DFT results

formula; space group; functional; result
FeAl3; P42/mnm; r2SCAN meta-GGA; "conventional cell volume 243.8 Å³; number of formula units Z 4"
Ba16Hf3ZrTi12O48; No. 107; HSEsol; "conventional cell volume 2056 Å³; number of formula units Z 2; volume per atom 12.85 Å³"
Ca4Ce4Al4Ge3SiO24; No. 146; r2SCAN+U; "conventional cell volume (hexagonal axes) 1254 Å³; number of formula units Z 3"
InPd; No. 194; rev-vdW-DF2; "conventional cell volume 83.18 Å³; number of formula units Z 2; volume per atom 20.79 Å³"